First-principles data

PET-MAD-S 1.6 (machine-learned potential) gives Pb5S3Se2 (Imm2) a unit-cell volume of 560.5 Å³ and a number of formula units Z of 2.